DFT results

Task: estimate the r2SCAN result for TaCrPt6 [P4/mmm].
Answer: saturation magnetisation μ_0M_s 0.35 T and spin polarisation at the Fermi level 47 %

Q: What does r2SCAN give for CaYPdPt [Amm2]?
A: The DOS at the Fermi level (SOC included) is 0.43 per eV per atom.

Q: What does HSE06+SOC give for holes in HfZrO4 [I4_1/a]?
A: The maximum power factor divided by relaxation time at 300 K is 53 ×10¹⁰ W/(m K² s), the maximum power factor divided by relaxation time at 600 K is 87 ×10¹⁰ W/(m K² s) and the maximum power factor divided by relaxation time at 900 K is 100 ×10¹⁰ W/(m K² s).

Task: estimate the r2SCAN result for Co4Ni3Ga [I4/mmm] (+1% biaxial strain in the (001) plane, other dimensions held).
Answer: D(E) averaged from about 0.2 eV below to about 0.2 eV above E_F 0.818 states/eV per atom, spin polarization P close to the Fermi level -64.38 % and maximum spin magnetic moment on a single atom 1.852 μB

Q: What does r2SCAN+U give for NiCoF4 [Cmmm]?
A: The convex hull distance ΔE_hull is 1 meV atom⁻¹ and the crystallographic density D_x is 4.69 g/cm3.

Q: What does HSE06 give for Bi2Ge2S5 [Pnma]?
A: The computed E_g is 1.6 eV.

Q: What does r2SCAN give for LiSrPu2N4 [Cmcm]?
A: The V_zz(Li) is 0.04 ×10²¹ V/m², the quadrupole asymmetry parameter for lithium is 0.86, the Li quadrupolar coupling constant C_Q (absolute value) is 0.041 MHz, the frequency of the uppermost Li NQR line is 0.023 MHz, the V_zz(Sr) is -2.52 ×10²¹ V/m² and the quadrupole asymmetry parameter for strontium is 0.23.

Q: What does r2SCAN+U give for Fe3Cr2Si3O12 [Cc]?
A: The electron DOS effective mass is 18 mₑ, the N_C (300 K) is 1.9e+21 cm⁻³, the splitting between the lowest CB and the next like-spin CB is 0.00 eV, the separation between E_c↑ and E_c↓ is 0.15 eV, the hole density-of-states effective mass is 22 mₑ and the hole effective density of states (Nv) at 300 K is 2.6e+21 cm⁻³.